We ran r²SCAN on the O 1s core level of Ca2CuO3 [Immm] (reference: IrO2, in space group 136) and found that its binding energy relative to the valence band maximum is 528.82 eV, its core-level ΔEb is -1.18 eV, its core-level shift in the initial-state approximation is -2.29 eV and its final-state part of the XPS binding energy shift is 1.11 eV.
When the P 2p core level of In2AsP [I-42d] (reference: CoP, in space group 62) is calculated with r²SCAN, the binding energy relative to the valence band maximum is 127.73 eV, the core-level ΔEb is -1.77 eV, the core-level shift in the initial-state approximation is -2.02 eV and the final-state part of the XPS binding energy shift is 0.25 eV.